First-principles data

## S₂TeZr (space group P2₁/m)
r2SCAN+rVV10 results
mean Bader basin volume (Zr): 12.8 Å³
mean Bader basin volume (Te): 33.1 Å³
mean Bader basin volume (S): 23.7 Å³